| Formula | Space group | Case | Functional | Remark | Result |
|---|---|---|---|---|---|
| TlCl<sub>2</sub> | I4<sub>1</sub>/a | (001) slab, outermost layer Cl, subsurface Tl | r2SCAN+rVV10 | - | mean in-plane tensile surface stress 0.2 N/m |
| PtTl<sub>2</sub>Br<sub>4</sub>Cl<sub>2</sub> | C2/m | - | r2SCAN+rVV10 | - | computed smallest valence-to-conduction band separation at the same k-point 1.41 eV; computed band-gap energy (incl. SOC) 1.21 eV |
| Be<sub>2</sub>MgK<sub>2</sub>Se<sub>4</sub> | C2/m | - | HSE06 | - | computed band gap 3.62 eV |
| Be<sub>2</sub>MgTe<sub>3</sub> | Cc | - | r2SCAN+rVV10 | - | C11 93.7 GPa; C12 36.4 GPa; C13 26.3 GPa; C22 95.5 GPa; C23 28.6 GPa; C33 94.1 GPa |
| Sr<sub>2</sub>MnCmO<sub>6</sub> | P2<sub>1</sub>/c | - | r2SCAN+U | - | orbital-resolved DOS at E<sub>F</sub> for Sr 4d (eV⁻¹ per Sr atom) 0.009; orbital-resolved DOS at E<sub>F</sub> for Mn 3d (eV⁻¹ per Mn atom) 0.12; Cm-6d N(E<sub>F</sub>) in states per eV per Cm atom 0.019; Cm-5f N(E<sub>F</sub>) in states per eV per Cm atom 1.34; orbital-resolved DOS at E<sub>F</sub> for O 2p (eV⁻¹ per O atom) 0.25 |
| AcLaK<sub>2</sub>S<sub>4</sub> | P2/m | - | r2SCAN+rVV10 | - | density of states effective mass for electrons 0.97 m_e; effective conduction band density of states (300 K) 2.4e+19 cm^-3; energy separation to the next conduction band 0.04 eV; m<sub>h</sub>* 2.5 m_e; hole density-of-states effective mass 3.9 m_e; hole effective density of states (Nv) at room temperature 1.9e+20 cm^-3 |
| Rh<sub>5</sub>Cr<sub>3</sub> | Cmmm | - | r2SCAN | - | shortest Cr–Rh bond length 2.65 Å |
| Ti4NbNi4P4 | I4/m | - | r2SCAN | - | EFG tensor eigenvalue V<sub>zz</sub> for P 0.58 ×10²¹ V/m²; (V<sub>xx</sub> − V<sub>yy</sub>)/V<sub>zz</sub> at the P site 0.04 |
| AlGaN (Al fraction 0.9375)/In<sub>0.125</sub>Al<sub>0.625</sub>Ga<sub>0.25</sub>N interface, pseudomorphic on AlN(10−10) | - | - | HSE06 + SOC | this method failed a lab check: barrier for holes | valence-band edge of Al<sub>0.9375</sub>Ga<sub>0.0625</sub>N above that of In<sub>0.125</sub>Al<sub>0.625</sub>Ga<sub>0.25</sub>N -0.554 eV |
| indium(II) sulfide (InS) | P-6m2 | - | r2SCAN and r2SCAN+rVV10 | signs depend on the cell's orientation | 22 component of the linear electro-optic tensor r 2.77 pm/V |
| Na<sub>8</sub>GeSi<sub>6</sub>O<sub>18</sub> | R-3m | - | r2SCAN | - | ΔH<sub>f</sub> -2.58 eV per atom |
| GaTeCl | Pnnm | - | r2SCAN+rVV10 | - | computed monolayer bandgap E<sub>g</sub> 2.71 eV; computed smallest direct gap of the isolated layer 2.88 eV; computed monolayer band gap with spin-orbit coupling 2.56 eV |
| rhombohedral KLaO<sub>2</sub>(10-14) deposited on cubic BaF<sub>2</sub>(110), fit 3 | - | - | r2SCAN+rVV10 | - | separation work 0.478 J/m^2; d<sub>min</sub> (film–substrate) 2.73 Å; interfacial dipole energy 0.0498 eV |
| BiGeF<sub>5</sub> | P1 | - | r2SCAN | - | powder SHG coefficient 1.74 pm/V; d<sub>max</sub> for E(2ω) ∥ E(ω) 3.97 pm/V; Miller's ratio 0.243 pm/V |
| Ni<sub>2</sub>RhHf | P4/mmm | neutral Rh vacancy defect (Vac<sub>Rh</sub>), calculated in a cell of 32 atoms | r2SCAN | - | electronic DOS in a window of about ±0.4 eV centered on the Fermi energy 0.535 states/eV per atom; near-E<sub>F</sub> spin polarization -43.23 %; net spin magnetic moment per cell 4.158 μB; maximum local spin moment 0.299 μB |
| AuSc<sub>6</sub>P<sub>2</sub>Se<sub>3</sub> | C2/m | - | r2SCAN | - | electronic DOS at the Fermi energy 0.51 per eV per atom |
| Rb2LiI3Br6 | C2/m, monoclinic | - | r2SCAN | doubtful | orientationally averaged effective hole mass (harmonic average) 1.765 m_e |
| AuSr<sub>2</sub>Sb | Fm-3m | - | strained cells' stresses (r2SCAN+rVV10) | - | AMSET input longitudinal modulus 77 GPa |
| GaN(000-1) contacted by TiH<sub>2</sub> | - | - | r2SCAN | - | interface energy -1.75 J/m^2 |
| Ta3NbS6 | P6322 | - | r2SCAN | - | EFG tensor eigenvalue V<sub>zz</sub> for Nb 0.39 ×10²¹ V/m²; (V<sub>xx</sub> − V<sub>yy</sub>)/V<sub>zz</sub> at the Nb site 0.00; Nb quadrupolar coupling constant C<sub>Q</sub> (absolute value) 2.99 MHz; highest Nb NQR frequency 0.499 MHz; EFG tensor eigenvalue V<sub>zz</sub> for S 2.11 ×10²¹ V/m²; (V<sub>xx</sub> − V<sub>yy</sub>)/V<sub>zz</sub> at the S site 0.17 |
| beta-Ga2O3 | C2/m | Na on Ga's site, site 4i at 0.34 0 0.19 | DD-RSH-CAM | - | ZPL energy for electron capture by the -1 charge state 2.86 eV; Franck-Condon shift d<sub>FC</sub> for capture of an electron by a center of charge -1 1.46 eV; ⟨ħω⟩ (e⁻ capture, initial q = -1) 53 meV; lower bound on the HR factor for electron capture at charge -1 27.7; classical energy barrier to non-radiative electron capture by the defect in charge state -1 0.34 eV; peak emission energy E<sub>em</sub> for electron capture at charge -1 (if radiative) 1.40 eV |
| Fe7Ni | P4/mmm | Mn substituting for Fe (site 2 of 3), 1 in 28 | PBEsol | doubtful | unit cell dimension a 4.884 Å; lattice constant c 3.454 Å; mean distance between the dopant and its 12 nearest neighbours 2.444 Å; relative change in volume per atom 0.274 % |
| C<sub>18</sub>H<sub>26</sub>F<sub>12</sub>HgN<sub>2</sub>P<sub>2</sub>S<sub>2</sub> | P-1 | - | r2SCAN+rVV10 | - | mean Bader basin volume V<sub>Bader</sub> of N 7.4 Å³; mean Bader basin volume V<sub>Bader</sub> of H 5.8 Å³; mean Bader basin volume V<sub>Bader</sub> of Hg 28.2 Å³; mean Bader basin volume V<sub>Bader</sub> of C 9.9 Å³; mean Bader basin volume V<sub>Bader</sub> of P 2.1 Å³; mean Bader basin volume V<sub>Bader</sub> of S 28.5 Å³ |
| Ga<sub>3</sub>Ba | - | (10-11)-oriented film, ≈7 Å thick, Ga → Al substitution at the outermost Ga sites | PBEsol | - | average nearest-neighbour interatomic distance 2.850 Å; height difference Δz between the highest and lowest atoms 6.096 Å; nearest-neighbour distance from a substitution site to the rest of the slab 2.666 Å |